Crystal  Space group  Theory  Result
TiTa6C3S6  C2/m  DFT (r2SCAN)  elastic constant (C11) 286 GPa; elastic constant (C12) 72.8 GPa; elastic constant (C13) 61.5 GPa; elastic constant (C22) 286 GPa; elastic constant (C23) 59.8 GPa; elastic constant (C33) 175 GPa
PbS3  P2_1/m, monoclinic  r2SCAN+rVV10  elastic constant (C11) 58.6 GPa; elastic constant (C12) 14.4 GPa; elastic constant (C13) -0.4 GPa; elastic constant (C22) 50.1 GPa; elastic constant (C23) 22.6 GPa; elastic constant (C33) 26.1 GPa
CuCo5Se8  F-43m, cubic  DFT (r2SCAN)  elastic constant (C11) 152 GPa; elastic constant (C12) 68.4 GPa; elastic constant (C44) 44.2 GPa
La2MgPd3Sn4  P-4m2, tetragonal  DFT (r2SCAN)  elastic constant (C11) 131 GPa; elastic constant (C12) 47.3 GPa; elastic constant (C13) 77.9 GPa; elastic constant (C33) 119 GPa; elastic constant (C44) 34.2 GPa; elastic constant (C66) 33.9 GPa
Cu2InIrO6  C2/c  DFT (r2SCAN)  elastic constant (C46) 3.6 GPa
SnTaSe4  C2/m, monoclinic  r2SCAN+rVV10  elastic constant (C11) 40.2 GPa; elastic constant (C12) 20.6 GPa; elastic constant (C13) 26.6 GPa; elastic constant (C22) 96.9 GPa; elastic constant (C23) 19.4 GPa; elastic constant (C33) 90.0 GPa
C10H12Br10S8  P-1, triclinic  r2SCAN+rVV10  elastic constant (C24) 0.1 GPa; elastic constant (C25) 0.4 GPa; elastic constant (C26) 1.6 GPa; elastic constant (C34) -1.4 GPa; elastic constant (C35) -1.4 GPa; elastic constant (C36) -0.8 GPa
CaIrGe2  Cmcm  DFT (r2SCAN)  elastic constant (C44) 36.4 GPa; elastic constant (C55) 75.8 GPa; elastic constant (C66) 27.5 GPa
SrIrAs  P2_13, cubic  DFT (r2SCAN)  elastic constant (C11) 113 GPa; elastic constant (C12) 81.9 GPa; elastic constant (C44) 35.1 GPa
NdPdGa  Pnma, orthorhombic  DFT (r2SCAN)  elastic constant (C11) 118 GPa; elastic constant (C12) 61.0 GPa; elastic constant (C13) 73.4 GPa; elastic constant (C22) 146 GPa; elastic constant (C23) 93.0 GPa; elastic constant (C33) 125 GPa
Sc6MnAs2  P-62m, hexagonal  DFT (r2SCAN)  elastic constant (C11) 148 GPa; elastic constant (C12) 46.6 GPa; elastic constant (C13) 49.7 GPa; elastic constant (C33) 99.1 GPa; elastic constant (C44) 60.9 GPa
Ti3FePd2Al3  P-62m, hexagonal  DFT (r2SCAN)  elastic constant (C11) 246 GPa; elastic constant (C12) 114 GPa; elastic constant (C13) 85.3 GPa; elastic constant (C33) 216 GPa; elastic constant (C44) 58.5 GPa
Sr2La2Cu3FeO10  Pbam  r2SCAN+U  elastic constant (C44) 78.3 GPa; elastic constant (C55) 83.3 GPa; elastic constant (C66) 73.4 GPa
Ti4GaSi7  I-4m2  DFT (r2SCAN)  elastic constant (C11) 290 GPa; elastic constant (C12) 111 GPa; elastic constant (C13) 55.5 GPa; elastic constant (C33) 223 GPa; elastic constant (C44) 121 GPa; elastic constant (C66) 151 GPa
MgFeF4  P-1  r2SCAN+U  elastic constant (C11) 146 GPa; elastic constant (C12) 42.3 GPa; elastic constant (C13) 74.0 GPa; elastic constant (C22) 88.8 GPa; elastic constant (C23) 45.9 GPa; elastic constant (C33) 165 GPa
Ca4RhBi  C2/c  DFT (r2SCAN)  elastic constant (C46) 2.5 GPa
V3W6Mo2  C2/m, monoclinic  DFT (r2SCAN)  elastic constant (C11) 425 GPa; elastic constant (C12) 196 GPa; elastic constant (C13) 214 GPa; elastic constant (C22) 431 GPa; elastic constant (C23) 207 GPa; elastic constant (C33) 423 GPa
Ta4Ir5Sb5  I-4, tetragonal  DFT (r2SCAN)  elastic constant (C16) -10.8 GPa
Zr2RuSi2  C2/m, monoclinic  DFT (r2SCAN)  elastic constant (C44) 113 GPa; elastic constant (C55) 101 GPa; elastic constant (C66) 114 GPa; elastic constant (C15) -7.1 GPa; elastic constant (C25) 7.3 GPa; elastic constant (C35) 15.2 GPa
BaLa5In6  P2/m, monoclinic  DFT (r2SCAN)  elastic constant (C46) 0.8 GPa
Sr2VF6  P2_1/c, monoclinic  r2SCAN+U  elastic constant (C11) 36.3 GPa; elastic constant (C12) 36.3 GPa; elastic constant (C13) 25.8 GPa; elastic constant (C22) 101 GPa; elastic constant (C23) 47.8 GPa; elastic constant (C33) 75.7 GPa
hcp Pd  P63/mmc  DFT (r2SCAN)  elastic constant (C11) 286 GPa; elastic constant (C12) 145 GPa; elastic constant (C13) 127 GPa; elastic constant (C33) 271 GPa; elastic constant (C44) 30.3 GPa
NdIr2B2  Fddd  DFT (r2SCAN)  elastic constant (C44) 46.4 GPa; elastic constant (C55) 104 GPa; elastic constant (C66) 65.6 GPa
BaCa3Te4  P6_3/mmc, hexagonal  r2SCAN+rVV10  elastic constant (C11) 64.4 GPa; elastic constant (C12) 23.9 GPa; elastic constant (C13) 25.9 GPa; elastic constant (C33) 68.3 GPa; elastic constant (C44) 29.9 GPa